When YPt2Au (I-4m2) is calculated with r²SCAN, the unit cell volume is 144.2 Å³ and the number of formula units Z is 2.
We ran vdW-DF2 on HoAu2 (I4/mmm, tetragonal) and found that its unit cell volume is 139.1 Å³ and its number of formula units Z is 2.